HSE06, on the structure from rev-vdW-DF2, of the electrons alone, at long wavelengths run on germanium(II) sulfide [Cmcm] finished: HSE06 birefringence = 1.485, refractive index from the HSE06 hybrid functional = 4.123; vs measured: GeS (Pnma): refractive index 3.267 (at 589 nm)
HSE06, on the structure from r²SCAN+rVV10, of the electrons alone, at long wavelengths run on ScSbTe₃ [R3m] finished: HSE06 birefringence = 0.706, refractive index from the HSE06 hybrid functional = 4.044
HSE06, on the structure from r²SCAN+rVV10, of the electrons alone, at long wavelengths run on YAlCO [R3̄m] finished: HSE06 birefringence = 0.153, refractive index from the HSE06 hybrid functional = 2.459